## C30H20OTe in P-1, triclinic
TM results
remark: doubtful: it includes the strain energy of another functional's geometry
energy of formation: 0.00 eV per atom

## Ag4SnSb in P4mm, tetragonal
r²SCAN results
volume: 20.8 Å³ per atom

## Ti2Fe3Sn in P63/mmc, hexagonal
r²SCAN results
resistivity times mean free path along worst axis: 33.6 ×10⁻¹⁶ Ω m²
spin polarisation of current: 49 %

## TaPd12Au3 in P4/mmm, tetragonal
r²SCAN results
plasma frequency: 3.91 eV
rms Fermi velocity: 3.50 ×10⁵ m/s
resistivity times mean free path: 14.0 ×10⁻¹⁶ Ω m²
lowest plasma frequency: 3.30 eV
highest plasma frequency: 4.19 eV
resistivity times mean free path along best axis: 12.3 ×10⁻¹⁶ Ω m²